Calculated properties

Q: What does DFT (r2SCAN) give for W3P (space group I-42m)?
A: The volume of the conventional unit cell is 465.3 Å³ and the number of atoms in the cell is 32.

Q: What does HSE06+D3(BJ) give for N3Cl (space group Cmc21)?
A: The cell volume V is 289.9 Å³ and the number of atoms in the cell is 16.

Q: What does DFT (r2SCAN) give for Rb2PtS2 (space group Immm)?
A: The cell volume V is 264.3 Å³ and the number of formula units Z is 2.

Task: estimate the r²SCAN+rVV10 result for NiV (space group Pm-3m).
Answer: cell volume V (2 atoms) 24.51 Å³

Q: What does DFT (r2SCAN) give for Li5Rh6B4 (space group P4/mmm)?
A: The unit-cell volume is 170.7 Å³ and the number of atoms in the cell is 15.

Q: What does PET-OMat-S (machine-learned potential) give for HfMoN (space group P3m1)?
A: The cell volume V (3 atoms) is 41.33 Å³.

Task: estimate the DFT (PBE) result for AgInSn (space group F-43m).
Answer: conventional cell volume (12 atoms) 332.1 Å³

Q: What does MACE-MPA-0 (machine-learned potential) give for Ta5W3C8 (space group R-3m)?
A: The unit cell volume (hexagonal axes, 48 atoms) is 523.7 Å³ and the volume per atom is 10.91 Å³.

Q: What does DFT (PBEsol) give for MgSc2MnO6 (space group R-3)?
A: The unit cell volume (hexagonal axes) is 313.6 Å³, the number of formula units Z is 3 and the volume per atom is 10.45 Å³.

Q: What does PET-OMAD-S (machine-learned potential) give for Ba2SnTiO6 (space group Amm2)?
A: The unit cell volume is 269.6 Å³, the number of atoms in the cell is 20 and the volume per atom is 13.48 Å³.

Q: What does DFT (PBEsol) give for GeC (space group P-6m2)?
A: The unit-cell volume is 21.95 Å³, the number of formula units Z is 1 and the volume per atom is 10.97 Å³.

Task: estimate the PET-OMat-S+D3(BJ) (machine-learned potential) result for ZnCdAl4Se8 (space group C2).
Answer: unit cell volume 683.8 Å³ and number of atoms in the cell 28